DFT results

ordered Ba2.5Ca0.5Au2 (#12) by r2SCAN -> states at the Fermi level 0.65 per eV per atom
LaRhGe3 (#107) by r2SCAN -> states at the Fermi level 0.31 per eV per atom
Ca2Au3ZnAl4 (P-4m2) by r2SCAN -> states at the Fermi level 0.40 per eV per atom
PdSe (palladium(II) selenide) (#194) by r2SCAN -> states at the Fermi level 0.46 per eV per atom
LaYRu2Si4 (#6) by r2SCAN -> states at the Fermi level 0.41 per eV per atom
TiPd3Al (#63) by r2SCAN -> states at the Fermi level 0.54 per eV per atom
ScMnC (#12) by r2SCAN -> states at the Fermi level 0.44 per eV per atom
RhZnGa4 (#140) by r2SCAN -> states at the Fermi level 0.38 per eV per atom
In5Pb3 (#123) by r2SCAN -> states at the Fermi level 0.51 per eV per atom
La2Al7 (P-3m1) by r2SCAN -> states at the Fermi level 0.34 per eV per atom
Ba6Rh2PdAu (#146) by r2SCAN -> states at the Fermi level 0.66 per eV per atom
Mn2NiPt9 (#123) by r2SCAN -> states at the Fermi level 0.90 per eV per atom
LaCu3Zn2 (#191) by r2SCAN -> states at the Fermi level 0.52 per eV per atom
Ag3IrCl6F2 (#12) by r2SCAN -> states at the Fermi level 0.52 per eV per atom
Y2SnTe (#166) by r2SCAN+rVV10 -> states at the Fermi level 0.16 per eV per atom
Sc4FeRu3 (I4/mmm) by r2SCAN -> states at the Fermi level 0.49 per eV per atom
TiRhPdCu (#216) by r2SCAN -> states at the Fermi level 0.37 per eV per atom
NaRu2P2 (#139) by r2SCAN -> states at the Fermi level 0.47 per eV per atom
Ti2Se3 (#163) by r2SCAN -> states at the Fermi level 0.32 per eV per atom
SrLa5Ag6 (#65) by r2SCAN -> states at the Fermi level 0.76 per eV per atom
AgICl (#12) by r2SCAN+rVV10 -> states at the Fermi level 0.16 per eV per atom
Ni2InSn (#59) by r2SCAN -> states at the Fermi level 0.48 per eV per atom
TiSn2 (#70) by r2SCAN -> states at the Fermi level 0.67 per eV per atom
Ta4Nb5V (#123) by r2SCAN -> states at the Fermi level 1.28 per eV per atom
Ba3Pd4Sb4 (#47) by r2SCAN+rVV10 -> states at the Fermi level 0.30 per eV per atom
HfZnIn2 (#123) by r2SCAN -> states at the Fermi level 0.27 per eV per atom
La3As2Te (#71) by r2SCAN+rVV10 -> states at the Fermi level 0.33 per eV per atom
Mn4SbSe8 (R-3m) by r2SCAN -> states at the Fermi level 0.28 per eV per atom
SrPd3Bi2 (#12) by r2SCAN -> states at the Fermi level 0.45 per eV per atom
TiMn2GaC2 (#194) by r2SCAN -> states at the Fermi level 0.40 per eV per atom
MgZrAs2 (#166) by r2SCAN -> states at the Fermi level 0.17 per eV per atom
Y2RhIr3Ge4 (#115) by r2SCAN -> states at the Fermi level 0.47 per eV per atom